- rock salt lead monoselenide (Fm-3m): PBE calculated band gap 0.43 eV; vs experimental value: band gap 0.26 eV (halite, 298 K)